Calculated properties

Task: estimate the r²SCAN+U+rVV10 result for CoTl4Br6 (Cc).
Answer: magnetisation μ_0M 0.094 T

Task: estimate the r2SCAN result for ZnFe2Zr8 (C2/m).
Answer: average Bader volume of Zr 19.0 Å^3, average Bader volume of Fe 21.7 Å^3 and average Bader volume of Zn 25.1 Å^3

Task: estimate the r²SCAN+D4 result for Bi2Cu2O2SSe (P4mm) (uniaxial strain ε = +1.2% along [001]).
Answer: strain energy per atom 0.480 meV/atom and σ (uniaxial, tension positive) 0.896 GPa

Task: estimate the BEEF-vdW result for ReLi2Br6 (R-3) (remark: not the ground state; doubtful).
Answer: reciprocal of the direction-averaged inverse hole effective mass 2.307 m_e

Task: estimate the r2SCAN result for La6ZnGe2S14 (P3).
Answer: mean polar LO phonon energy 28 meV

Q: What does r2SCAN give for Ti4Zn2N (Fd-3m)?
A: The E_f is -0.71 eV per atom.

Task: estimate the DD-RSH-CAM result for C2N2Te3 (Pnma) (under 0.5 GPa).
Answer: theoretical E_g (direct) 2.835 eV

Task: estimate the r²SCAN+rVV10 result for platinum diselenide (0001) with a monoclinic molybdenum dioxide (10-1) overlayer.
Answer: ideal work of separation 0.275 J/m^2, minimum atom–atom distance between film and substrate 2.93 Å and Φ(MoO2) − Φ(PtSe2) -0.134 eV

Task: estimate the r2SCAN result for ZnIr2Si (Cmcm).
Answer: Fermi-level density of states 0.45 per eV per atom

Task: estimate the r2SCAN result for ordered Al0.5Ga0.5P0.25As0.75 (F-43m).
Answer: bulk modulus 78 GPa

Q: What does r2SCAN give for Pd2BaF11 (I4/mcm)?
A: The Fermi-level density of states is 0.74 per eV per atom.

Q: What does r²SCAN with HSE06 band edges give for interstitial Ni in β-Ga2O3 (C2/m) (in the growth that favours it most) (remark: further charges may be stable)?
A: The defect formation energy of the +4 charge state for E_F at the valence band edge is -4.08 eV, the defect formation energy of the +3 charge state for E_F at the valence band edge is -3.31 eV, the defect formation energy of the +1 charge state for E_F at the valence band edge is 0.07 eV and the defect formation energy of the 0 charge state for E_F at the valence band edge is 3.50 eV.

Task: estimate the HSE06 result for a native Ti interstitial (Ti(i)) in LiNbO3-type zinc metatitanate.
Answer: charge-state transition level (4+/3+) referenced to the VBM 2.86 eV, charge-state transition level (4+/3+) under the CBM 1.71 eV, charge-state transition level (3+/2+) referenced to the VBM 3.35 eV and charge-state transition level (3+/2+) under the CBM 1.22 eV

Q: What does HSE06+D3(BJ) give for alpha-arsenic triselenide (uniaxial strain ε = -1% along [001]) (remark: without LO-TO splitting)?
A: The ω_max(Γ) is 294 cm^-1.

Task: estimate the r²SCAN with HSE06 band edges result for a native Y interstitial (Y(i)) in beta-yttrium borohydride (at the chemical potentials of the host's decomposition phases) (remark: further charges may be stable).
Answer: midgap formation energy 1.63 eV

Q: What does evGW0@r²SCAN give for TiSi2C3 (P3m1) (under 20 GPa)?
A: The theoretical E_g (direct) is 1.966 eV.

Q: What does r²SCAN+U give for Cr4CuO12 (C2)?
A: The E_f is -1.49 eV per atom.

Task: estimate the r²SCAN+rVV10 result for SnU2S6 (C2/m).
Answer: electron density-of-states effective mass 8.9 m_e, conduction band effective density of states N_c at 300 K 6.7e+20 per cm³, E(next same-spin CB) − E(lowest CB) 0.00 eV, effective mass of a hole (m*_h) 2.0 m_e, effective hole mass for density of states calculations 2.5 m_e and N_v at 300 K 9.9e+19 per cm³

Q: What does PBEsol+DMFT at 600 K with a fixed double counting give for Nb2Cr2C3 (R-3m) (double counting: fixed, bands: pbesol, kelvin: 600)?
A: The magnetic-ion PDOS normalized to the total DOS at the poorer DMFT gap edge (0 when the gap is absent or determined by a wide band) is 0.00 %.

Task: estimate the r2SCAN result for GaCo2Ca (R-3m) (remark: metallic, and in good metals electrons carry most of the heat).
Answer: B/G ratio 2.28, longitudinal elastic wave velocity (v_l) 4.97 km/s, shear wave velocity 2.61 km/s, average acoustic velocity 2.92 km/s, Θ_D 327 K and minimum lattice thermal conductivity 0.80 W/(m·K)

Task: estimate the r²SCAN with HSE06 band edges result for Lu5Si3 deposited on indium arsenide (100) (remark: this method failed its lab check).
Answer: n-type barrier height -0.50 eV and p-type barrier height 0.75 eV

Q: What does r²SCAN+SOC give for free carriers (electrons) in TiSe5 (Cmcm) (remark: The undoped crystal's own electrons and holes change the coefficient by 10 μV/K or more up to 10¹⁹ per cm³ at 300 K, up to 10²⁰ at 600 K and up to 10²⁰ at 900 K, and the second set's often at heavier doping and lower temperature too. Those values hang on the gap, and on giving electrons and holes the same relaxation time. r2SCAN usually makes a gap too narrow)?
A: The S at carrier concentration 1e+18 cm⁻³ and T = 600 K is -15 μV K⁻¹, the S at carrier concentration 1e+19 cm⁻³ and T = 600 K is -64 μV K⁻¹, the S at carrier concentration 1e+20 cm⁻³ and T = 600 K is -187 μV K⁻¹ and the S at carrier concentration 1e+21 cm⁻³ and T = 600 K is -77 μV K⁻¹.

Task: estimate the SG4 result for a neutral vacant O site (Va(O)) (next to 2 Al and 1 Nb) in aluminum niobate (AlNbO4) (P2/c) (supercell of 48 atoms).
Answer: theoretical max. energy gap near E_F 2.321 eV and theoretical gap between the highest occupied and lowest unoccupied levels 0.770 eV

Task: estimate the HSE06 result for a F–F defect pair (F(i)–F(i)) in germanium (Ge).
Answer: total magnetic moment in charge state 0 0 μ_B and total magnetic moment in charge state -2 0 μ_B